Calculations on (ZnO)$_{0.79}$(SnO$_{2}$)$_{0.21}$ glass with r2SCAN+rVV10 (remark: a learned potential made the glass) yield a harmonic heat capacity (500 K) of 0.524 J/(g K) and a harmonic heat capacity (600 K) of 0.538 J/(g K).
Calculations on the point defect Ho$_{In}$ in In2 S1 Se2 (I4$_{1}$md) with r2SCAN+rVV10 with HSE06 band edges yield a zero phonon line (hole capture at charge -2) of 1.79 eV, a relaxation energy (hole capture at charge -2) of 0.64 eV, a mean phonon energy (hole capture at charge -2) of 14 meV, a lower bound on the Huang Rhys factor (hole capture at charge -2) of 44.7, a classical barrier to nonradiative capture (hole capture at charge -2) of 0.51 eV and an emission peak if radiative (hole capture at charge -2) of 1.15 eV.
With HSE06, we obtain for the (001) surface plane of Au1 Sb1 Sn4 (C2/c) (8.8-Å-thick slab) a work function of 4.14 eV.
With AMSET without the carriers' screening of phonons (r2SCAN's bands fitted to HSE06's, with spin-orbit coupling), we obtain for Ag1 Cu2 Ta1 Te4 (P$\bar{4}$2m) (temperature: 600, bands: hse06, carriers: electrons, doping: 19) a mobility of electrons at 600 K by AMSET of 26 cm²/(V s), a mobility of electrons at 600 K by AMSET along the second-best axis of 29 cm²/(V s), a share of polar phonons in the pure crystal's scattering of electrons at 600 K of 80 %, a rate at which polar phonons scatter electrons in the pure crystal at 600 K of 37.7 per ps, a mobility with 10¹⁹ electrons per cm³ at 600 K by AMSET of 17 cm²/(V s) and a conductivity with 10¹⁹ electrons per cm³ at 600 K by AMSET of 28 S/cm.
Calculations on C$_{22}$H$_{26}$Br$_{2}$CuN$_{2}$O$_{4}$ (P$\bar{1}$) with r2SCAN+rVV10 yield a magnetisation of 0.021 T.
With GW (G0W0@r2SCAN), we obtain for La3MgAlS7 (P63) a quasiparticle weight at valence top of 0.77 and a quasiparticle weight at conduction bottom of 0.78.
With r2SCAN, we obtain for As2 In1 Pt7 (I4/mmm) a states at the Fermi level per eV per atom of its element (Pt 5d) of 0.24, a states at the Fermi level per eV per atom of its element (In 5s) of 0.094, a states at the Fermi level per eV per atom of its element (In 5p) of 0.13, a states at the Fermi level per eV per atom of its element (As 4s) of 0.047 and a states at the Fermi level per eV per atom of its element (As 4p) of 0.22.
Calculations on ScSbO4 (C2/c) with r2SCAN yield an energy above hull of 69 meV/atom, a cohesive energy of 5.48 eV/atom, a density of 5.69 g/cm³ and a formation energy with spin-orbit coupling of -2.480 eV/atom.
With HSE06, we obtain for Mg2 O3 Sr1 (Immm) a volume of 12.2 Å³/atom.
With r2SCAN+rVV10, we obtain for the 119Sn Mössbauer effect in Se3 Sn2 (Pnma) a mean isomer shift against CaSnO3 or SnO2 of 2.40 mm/s.
Calculations on BaSb (P-62m) with r2SCAN + SOC (remark: The undoped crystal's own electrons and holes change the coefficient by 10 μV/K or more up to 10¹⁹ per cm³ at 600 K and up to 10²⁰ at 900 K, and the second set's often at heavier doping and lower temperature too. Those values, of which some even have their sign reversed, hang on the gap, and on giving electrons and holes the same relaxation time. r2SCAN usually makes a gap too narrow. HSE06 gives these bands a gap of 0.50 eV) yield a undoped conductivity over relaxation time (a, 300 K) of 0.0022 ×10¹⁸ per Ω m s, a undoped conductivity over relaxation time (a, 600 K) of 0.088 ×10¹⁸ per Ω m s, a undoped conductivity over relaxation time (a, 900 K) of 0.34 ×10¹⁸ per Ω m s, a undoped conductivity over relaxation time (c, 300 K) of 0.019 ×10¹⁸ per Ω m s, a undoped conductivity over relaxation time (c, 600 K) of 0.90 ×10¹⁸ per Ω m s and a undoped conductivity over relaxation time (c, 900 K) of 4.6 ×10¹⁸ per Ω m s.
With HSE06, we obtain for Ca4Nb2O9 (P-3c1) a calculated least direct gap of 5.60 eV.
With r2SCAN, we obtain for Ge3 Zr5 (P6$_{3}$/mcm) a density of 7.04 g/cm³, an energy above competing phases of -13 meV/atom, a cohesive energy of 5.88 eV/atom and a states at Fermi level of 0.42 per eV per atom. Experimentally, Ge3 Zr5 (P63/mcm) has a density of 7.29 g/cm³ (Mn5Si3 type, x-ray density).
Calculations on Bi3 Zn3 Zr10 (P$\bar{6}$2m) with r2SCAN yield a states at the Fermi level per eV per atom of its element (Zr 4d) of 0.47, a states at the Fermi level per eV per atom of its element (Zn 3d) of 0.014, a states at the Fermi level per eV per atom of its element (Bi 6s) of 0.003 and a states at the Fermi level per eV per atom of its element (Bi 6p) of 0.050.
Calculations on Au2 Ba3 Sb4 Zn2 (P$\bar{3}$m1) with r2SCAN+rVV10 yield a states at the Fermi level per eV per atom of its element (Ba 5d) of 0.023, a states at the Fermi level per eV per atom of its element (Au 5d) of 0.018, a states at the Fermi level per eV per atom of its element (Zn 3d) of 0.00, a states at the Fermi level per eV per atom of its element (Sb 5s) of 0.008 and a states at the Fermi level per eV per atom of its element (Sb 5p) of 0.040.
Calculations on Ge1 O6 Se1 Sr1 (P$\bar{3}$1c) with r2SCAN yield an electrons per atom (filled shells, Ge 4s) of 0.6, a band centre from the valence band top (filled shells, Ge 4s) of -7.33 eV, an electrons per atom (filled shells, Ge 4p) of 1.0, a band centre from the valence band top (filled shells, Ge 4p) of -4.24 eV, an electrons per atom (filled shells, Se 4p) of 1.4 and a band centre from the valence band top (filled shells, Se 4p) of -5.81 eV.